DFT results

## Sn4SiGe5 (space group Cm)
PET-OMat-S (machine-learned potential) results
unit-cell volume (20 atoms): 562.8 Å³
volume per atom: 28.14 Å³

## gamma titanium aluminide
GGA-PBEsol results
conventional cell volume: 31.55 Å³
number of atoms in the cell: 2

## AgTe (space group Pnma)
SCAN results
remark: it relaxed far from the starting structure
volume of the conventional unit cell (Z = 16): 833.0 Å³

## YAl3Ga2N6 (space group P3m1)
PET-OMat-S (machine-learned potential) results
unit-cell volume (Z = 1): 118.7 Å³

## TaWC2 (space group Pmm2)
r²SCAN+SOC results
volume of the unit cell: 43.65 Å³
number of formula units Z: 1

## Al5NbTi2 (space group Pmmm)
SCAN results
unit cell volume: 127.0 Å³
number of formula units Z: 1

## GeSiO4 (space group P21)
GGA-PBE results
cell volume V: 184.4 Å³
number of atoms in the cell: 12

## TaHfSe (space group P4/nmm)
r²SCAN+D4 results
cell volume V: 121.1 Å³
number of atoms in the cell: 6

## LiNaFr2Se2 (space group P-4m2)
HSE results
unit-cell volume: 197.4 Å³
number of formula units Z: 1

## magnesium zirconate (MgZrO3) (space group P4mm)
r²SCAN results
unit cell volume (Z = 1): 70.86 Å³

## Al3Ni5 (space group Im-3m)
MACE-MPA-0 (machine-learned potential) results
volume of the conventional unit cell (Z = 2): 185.7 Å³
volume per atom: 11.61 Å³

## Zn4Sn2MgO7 (space group R3m)
GGA-PBEsol results
volume of the unit cell (hexagonal axes, Z = 3): 557.9 Å³